Computed values

At the r2SCAN meta-GGA level, Cr7C3 (space group Pnma) shows a largest sphere-integrated spin magnetisation of 1.34 μB and an energy difference E_non-AM − E_AM between the most stable non-altermagnetic and altermagnetic orders of -1.5 meV per magnetic atom. According to r2SCAN meta-GGA, Ga2S2Te (space group Cc) (+3% uniaxial strain along [100], other dimensions held) has a lowest zone-centre optic mode frequency (negative when imaginary) of 54.90 cm⁻¹. At the r2SCAN meta-GGA level, SrGe2O3S2 (space group No. 14) shows a 3p orbital population per S atom (occupied states) of 4.8 and a centre of gravity of the occupied S 3p states with respect to the top of the valence band of -1.39 eV. At the r2SCAN meta-GGA level, a ZrMn6Sn6(0001) slab (space group No. 191) (2 Sn termination above Sn) shows a work function φ of 4.5 eV. At the r2SCAN meta-GGA level, Sc6In2C (space group No. 225) shows a mean Bader atomic volume of scandium of 13.7 Å³, a mean Bader atomic volume of indium of 41.1 Å³ and a mean Bader atomic volume of carbon of 17.5 Å³. According to r2SCAN meta-GGA, BaRh(PO4)2 (space group No. 12) has a shear modulus G of 41.0 GPa, an elastic modulus of 104 GPa, a lateral contraction ratio ν of 0.26, a volumetric mass density of 4.40 g/cm^3, a modulus of hydrostatic compression of 63.4 GPa and a universal elastic anisotropy (A_U) of 0.78. At the DFT (PBEsol) level, Cs2Cu2Cd2Se3S (space group No. 8) (+1.5% [100] uniaxial strain) shows a conduction-band effective mass of 0.28 m_e. According to HSE06 hybrid DFT, Sc4TiAsTe2 (space group No. 10) (remark: not the ground state) has a lowest zone-centre optic mode frequency (negative when imaginary) of -109.6 cm⁻¹.